Computed values

Within a relaxation time of 10 fs in r2SCAN with spin-orbit coupling, potassium diselenide (space group Cmce) (temperature: 600, doping: 21) is found to have an n-type PF_max (600 K, τ = 10 fs) of 22.7 μW/(cm K²) and a p-type power factor maximised over carrier concentration at 600 K for a 10 fs scattering time of 16.3 μW/(cm K²).
marcasite-type iron diphosphide (space group Pnnm) (temperature: 600, doping: 21) was studied in r2SCAN with spin-orbit coupling, where its n-type PF_max (600 K, τ = 10 fs) equals 31.9 μW/(cm K²), its n-type PF_max (best axis, 600 K, τ = 10 fs) equals 45.0 μW/(cm K²), its hole conductivity effective mass at p = 10²¹ cm⁻³ and 600 K equals 3.17 m₀, its p-type power factor maximised over carrier concentration at 600 K for a 10 fs scattering time equals 57.5 μW/(cm K²) and its maximum p-type power factor along the best axis at 600 K (τ = 10 fs) equals 89.2 μW/(cm K²).